First-principles data

BaTi3(BO3)4 (C2)
functional: r2SCAN+U
rms atomic displacement of barium per Cartesian direction at 298 K: 0.086 Å
rms atomic displacement of titanium per Cartesian direction at 298 K: 0.068 Å
rms atomic displacement of boron per Cartesian direction at 298 K: 0.074 Å
rms atomic displacement of oxygen per Cartesian direction at 298 K: 0.088 Å

Mg2ScSbO6 (R3)
functional: SevenNet-0 (machine-learned potential)
mean atomic volume: 11.4 A^3/atom